DFT results

formula; symmetry; case; measured; method; magnetic moment [μ_B/atom]
B2 iron rhodium; -; -; "saturation moment per atom = 1.85 μB (CsCl-type, polycrystal, 52.0 at.% Rh; high-temperature ferromagnetic phase, extrapolated to 0 K, magnetization)"; DFT-r2SCAN; 2.20
Ba2Ca2Sb2O; I4/mmm; -; -; DFT-HSE06; 0.00
CaScCo4; F-43m; -; -; DFT-r2SCAN; 0.82
MoCr5Rh6; P2/m; -; -; DFT-r2SCAN; 0.00
ZrNbFe4; F-43m; -; -; DFT-r2SCAN; 1.26
La2ScSi2; P4/mbm; -; -; DFT-r2SCAN; 0.00
Y8PtGa2; C2/m; -; -; DFT-r2SCAN; 0.00
Rh2CoGe; I4/mmm; on the lattice of Rh2CoPb; -; vdW-DF2; 0.57
RbLiZn2O3; P42/mnm; -; -; DFT-r2SCAN; 0.00
Eu3Al2As4; C2/c; -; -; r²SCAN+rVV10; 2.33
Na4IrO4; C2/m; -; -; DFT-r2SCAN; 0.33
Cu3TaSe2S2; Cmm2; -; -; DFT-r2SCAN; 0.00
LaCoIn4; Pmma; -; -; DFT-r2SCAN; 0.00
GaSnMoO6; P42nm; -; -; r²SCAN+U; 0.00
cubic perovskite TlNiF3; Pm-3m; -; TlNiF3 (6H, P63/mmc): saturation moment per atom = 0.084 μB (77 K); mBJ; 0.00
wurtzite-derived Mg2PN3; -; -; -; r²SCAN+rVV10; 0.00